First-principles data

Task: estimate the r2SCAN result for tetragonal Ag3Hg2In3Te8 (P-4, No. 81).
Answer: density 6.30 g/cc, formation energy with respect to competing phases 2 meV/atom and atomization energy per atom 2.51 eV atom⁻¹

Q: What does HSE06 give for the (1 0 0) face of orthorhombic PtSi2Zr2 (Immm, No. 71) (3.8 Å thick layer) (remark: doubtful)?
A: The near-Fermi-level density of states (DOS, window half-width ≈ 0.2 eV) is 0.738 states/eV per atom.

Task: estimate the PET-OMAD-S (machine-learned potential) result for tetragonal AlPSe4 (I-4, No. 82).
Answer: lowest q = 0 optical phonon frequency ν_opt (minus sign if imaginary) 56.65 cm-1

Q: What does r2SCAN give for rhombohedral AgAu4LaMg2 (R-3m, No. 166)?
A: The average Bader charge of La is 1.70 e, the average Bader charge of Mg is 1.59 e, the average Bader charge of Ag is -0.02 e and the average Bader charge of Au is -1.22 e.